Simulation summary

At the r2SCAN shifted to the HSE06 gap level, FrBi2F7 [Cmmm] shows an onset of direct absorption at 1 per μm of 4.90 eV, a calculated onset above band gap of 0.01 eV, an onset of direct absorption at 10 per μm of 5.01 eV, a direct absorption at 589 nm of 0.00 per μm and an efficiency of an ideal solar cell 0.5 μm thick by direct absorption of 0.0 %.
At the r2SCAN+rVV10 level, Ba3Pd4Bi2As2 [P-3m1] shows a mean Bader basin volume (Ba) of 27.5 Å³, a mean Bader basin volume (Pd) of 24.2 Å³, a mean Bader basin volume (Bi) of 32.2 Å³ and a mean Bader basin volume (As) of 27.7 Å³.
At the r2SCAN meta-GGA level, Cs₂PaTe₃O₁₂ [R-3m, no. 166] shows a nearest neighbours (Te–O) of 1.94 Å, a nearest neighbours (Pa–O) of 2.17 Å and a nearest neighbours (Cs–O) of 3.25 Å.
At the r2SCAN meta-GGA level, Fr₃RuH₇ [Fmm2, no. 42] shows a field gradient Vzz (Ru) of -9.47 ×10²¹ V/m², a field gradient's asymmetry (Ru) of 0.05, a quadrupole coupling size (Ru) of 105 MHz and a highest NQR line (Ru) of 31.6 MHz.